First-principles data

Q: What does r²SCAN give for Gd3Mg2Au3Al (Amm2)?
A: The ΔE_hull is 0.0 meV/atom, the cohesion energy is 4.00 eV/atom, the DOS at EF is 0.63 per eV per atom, the Sommerfeld constant without mass enhancement is 13.32 mJ/(mol K²), the mass density is 9.35 g/cm3 and the formation energy with SOC is -0.770 eV/atom.

Task: estimate the r²SCAN result for La₃Zn₄In₇ (C2/m, monoclinic).
Answer: ΔE_hull 43 meV/atom, cohesion energy 2.96 eV/atom, DOS at EF 0.40 per eV per atom, Sommerfeld constant without mass enhancement 13.2 mJ/(mol K²) and mass density 7.35 g/cm3

Q: What does r²SCAN give for W₂AlSi (P4mm, tetragonal)?
A: The ΔE_hull is 37 meV/atom, the cohesion energy is 6.20 eV/atom, the DOS at EF is 0.27 per eV per atom, the Sommerfeld constant without mass enhancement is 2.56 mJ/(mol K²), the mass density is 12.06 g/cm3 and the formation energy with SOC is -0.140 eV/atom.

Q: What does r²SCAN give for quaternary Heusler MnCoRhSn?
A: The ΔE_hull is 3 meV/atom, the cohesion energy is 4.53 eV/atom, the DOS at EF is 0.30 per eV per atom, the Sommerfeld constant without mass enhancement is 2.84 mJ/(mol K²), the mass density is 9.64 g/cm3 and the formation energy with SOC is -0.364 eV/atom.

Q: What does r²SCAN give for Ti₄IrZn (P4/mmm, tetragonal)?
A: The ΔE_hull is 19 meV/atom, the cohesion energy is 5.03 eV/atom, the DOS at EF is 0.62 per eV per atom, the Sommerfeld constant without mass enhancement is 8.82 mJ/(mol K²), the mass density is 7.92 g/cm3 and the formation energy with SOC is -0.477 eV/atom.

Task: estimate the r²SCAN result for Ca₄RhIn (C2/c, monoclinic).
Answer: ΔE_hull 0.0 meV/atom, cohesion energy 3.12 eV/atom, DOS at EF 0.41 per eV per atom, Sommerfeld constant without mass enhancement 5.76 mJ/(mol K²) and mass density 3.52 g/cm3

Task: estimate the r²SCAN result for Tl₄Cu₃F₁₀ (I4/mmm, tetragonal).
Answer: ΔE_hull 23 meV/atom, cohesion energy 3.58 eV/atom, DOS at EF 0.13 per eV per atom, Sommerfeld constant without mass enhancement 5.3 mJ/(mol K²), mass density 7.77 g/cm3 and formation energy with SOC -1.841 eV/atom

Task: estimate the r²SCAN result for TiNb₁₄Cr (Cmmm, orthorhombic).
Answer: ΔE_hull 41 meV/atom, cohesion energy 6.10 eV/atom, DOS at EF 1.18 per eV per atom, Sommerfeld constant without mass enhancement 44.6 mJ/(mol K²) and mass density 8.20 g/cm3

Task: estimate the r²SCAN result for NiPt6In (P4/mmm).
Answer: ΔE_hull 29 meV/atom, cohesion energy 5.38 eV/atom, DOS at EF 0.95 per eV per atom, Sommerfeld constant without mass enhancement 17.92 mJ/(mol K²), mass density 18.24 g/cm3 and formation energy with SOC -0.216 eV/atom

Task: estimate the r²SCAN result for YTi₂Si₂ (I4/mmm, tetragonal).
Answer: ΔE_hull 52 meV/atom, cohesion energy 5.33 eV/atom, DOS at EF 0.32 per eV per atom, Sommerfeld constant without mass enhancement 3.80 mJ/(mol K²) and mass density 4.32 g/cm3

Task: estimate the r²SCAN result for LaPtGe₃ (P2/m, monoclinic).
Answer: ΔE_hull 54 meV/atom, cohesion energy 5.00 eV/atom, DOS at EF 0.29 per eV per atom, Sommerfeld constant without mass enhancement 3.45 mJ/(mol K²), mass density 8.72 g/cm3 and formation energy with SOC -0.747 eV/atom

Task: estimate the r²SCAN result for Hf3ZrRh4 (R-3m).
Answer: ΔE_hull 72 meV/atom, cohesion energy 6.68 eV/atom, DOS at EF 0.79 per eV per atom, Sommerfeld constant without mass enhancement 14.96 mJ/(mol K²), mass density 12.36 g/cm3 and formation energy with SOC -0.871 eV/atom

Q: What does r²SCAN give for MgIn₄Bi (Cmcm, orthorhombic)?
A: The ΔE_hull is 116 meV/atom, the cohesion energy is 2.25 eV/atom, the DOS at EF is 0.48 per eV per atom, the Sommerfeld constant without mass enhancement is 6.78 mJ/(mol K²), the mass density is 7.08 g/cm3 and the formation energy with SOC is 0.023 eV/atom.

Q: What does r²SCAN give for Y₆Fe₂Al (Immm, orthorhombic)?
A: The ΔE_hull is 43 meV/atom, the cohesion energy is 4.26 eV/atom, the DOS at EF is 0.72 per eV per atom, the Sommerfeld constant without mass enhancement is 15.30 mJ/(mol K²) and the mass density is 4.80 g/cm3.

Q: What does r²SCAN give for NbCo₄Al₅ (P4/mmm, tetragonal)?
A: The ΔE_hull is 16 meV/atom, the cohesion energy is 4.83 eV/atom, the DOS at EF is 0.32 per eV per atom, the Sommerfeld constant without mass enhancement is 7.6 mJ/(mol K²) and the mass density is 6.20 g/cm3.

Task: estimate the r2SCAN+U result for CaNiRhO₄ (C2/c, monoclinic).
Answer: ΔE_hull 81 meV/atom, DOS at EF 0.14 per eV per atom, Sommerfeld constant without mass enhancement 2.31 mJ/(mol K²) and mass density 5.48 g/cm3

Task: estimate the r²SCAN result for Ti₆FeRu (I4/mmm, tetragonal).
Answer: ΔE_hull 63 meV/atom, cohesion energy 5.09 eV/atom, DOS at EF 1.02 per eV per atom, Sommerfeld constant without mass enhancement 19.20 mJ/(mol K²) and mass density 5.97 g/cm3

Q: What does r²SCAN give for La5PdGe2 (Pbam)?
A: The ΔE_hull is 22 meV/atom, the cohesion energy is 4.71 eV/atom, the DOS at EF is 0.63 per eV per atom, the Sommerfeld constant without mass enhancement is 11.92 mJ/(mol K²) and the mass density is 6.61 g/cm3.

Q: What does r²SCAN give for LaNiPtSn₂ (P4/nmm, tetragonal)?
A: The ΔE_hull is 28 meV/atom, the cohesion energy is 4.92 eV/atom, the DOS at EF is 0.58 per eV per atom, the Sommerfeld constant without mass enhancement is 6.80 mJ/(mol K²), the mass density is 9.80 g/cm3 and the formation energy with SOC is -0.753 eV/atom.

Q: What does r²SCAN give for Sc₂AuZn (P4/mmm, tetragonal)?
A: The ΔE_hull is 6 meV/atom, the cohesion energy is 3.88 eV/atom, the DOS at EF is 0.54 per eV per atom, the Sommerfeld constant without mass enhancement is 5.08 mJ/(mol K²), the mass density is 7.76 g/cm3 and the formation energy with SOC is -0.664 eV/atom.

Q: What does r²SCAN give for Y₄Ag₃In₂ (C2/m, monoclinic)?
A: The ΔE_hull is 70 meV/atom, the cohesion energy is 3.72 eV/atom, the DOS at EF is 0.61 per eV per atom, the Sommerfeld constant without mass enhancement is 12.96 mJ/(mol K²) and the mass density is 6.88 g/cm3.

Task: estimate the r²SCAN result for WIr2Zn2 (Cmmm).
Answer: ΔE_hull 61 meV/atom, cohesion energy 5.28 eV/atom, DOS at EF 0.39 per eV per atom, Sommerfeld constant without mass enhancement 4.60 mJ/(mol K²), mass density 15.61 g/cm3 and formation energy with SOC -0.235 eV/atom

Q: What does r²SCAN give for Cu₂IrGa (P4/mmm, tetragonal)?
A: The ΔE_hull is 15 meV/atom, the cohesion energy is 4.65 eV/atom, the DOS at EF is 0.25 per eV per atom, the Sommerfeld constant without mass enhancement is 2.32 mJ/(mol K²), the mass density is 12.62 g/cm3 and the formation energy with SOC is -0.204 eV/atom.

Q: What does r2SCAN+U give for Ba₃Mn₂PuO₉ (P3̄m1, trigonal)?
A: The ΔE_hull is 72 meV/atom, the DOS at EF is 0.03 per eV per atom, the Sommerfeld constant without mass enhancement is 0.9 mJ/(mol K²), the mass density is 7.42 g/cm3 and the DOS at the Fermi level (SOC included) is 0.03 per eV per atom.